crystal, space group, functional, result
ReC, Pm-3m, PBE, unit cell volume (Z = 3) 70.20 Å³
BiBeF5, P1, r2SCAN+rVV10, volume of the unit cell 90.65 Å³; number of formula units Z 1